LDA run on intermetallic MgHfPd2 (Fm-3m, cubic) finished: unit cell volume (16 atoms) = 258.5 Å³
r2SCAN run on manganese beryllium silicide (Mn3Be2Si4) (C2/c, monoclinic) finished: unit cell volume (36 atoms) = 375.8 Å³, volume per atom = 10.44 Å³
MEAM (force field) run on MoPd (Pmma) (remark: doubtful: it relaxed to a cell whose proportions differ from the given one's by over 8%) finished: cell volume V (4 atoms) = 60.16 Å³
r2SCAN+rVV10 run on pyrite-type MnTe2 (Pa-3) finished: unit-cell volume (12 atoms) = 328.2 Å³